With PET-OMat-S (machine-learned potential), we obtain for the (010) surface plane of IrSiTe (space group P21/c) (9.4 Å film) a surface energy σ of 1.3 J m⁻².
Calculations on the (151) surface plane of barium copper telluride (BaCu4Te2) (space group Cmmm) with PBEsol yield a surface energy σ of 0.5 J m⁻².
Calculations on the (001) surface plane of thallium mercury bromide (Tl2HgBr4) (space group C2/m) (7.4 Å film) with BEEF-vdW (remark: doubtful: it includes the strain energy of another functional's geometry) yield a surface energy σ of 0.1 J m⁻².
Calculations on the (11-1) surface plane of hafnium tin oxide (HfSnO4) (space group P2/c) with r²SCAN yield a surface energy σ of 1.5 J m⁻².
Calculations on the (100) surface plane of strontium zinc tungsten oxide (Sr2ZnWO6) (space group I4/m) with r²SCAN yield a surface energy σ of 1.0 J m⁻².
Calculations on the (101) surface plane of lithium calcium phosphide (LiCaP) (space group Pnma) with r²SCAN yield a surface energy σ of 1.0 J m⁻².
With r2SCAN+rVV10, we obtain for the (101) surface of Cs3KNa2Y2(O2)F10 (space group Immm) a surface energy σ of 0.5 J m⁻².
Calculations on the (11-20) surface plane of Mg2Cd2Se3Te (space group R3m) (4.3 Å film) with MACE-MPA-0+D3(BJ) (machine-learned potential) yield a surface energy σ of 0.4 J m⁻².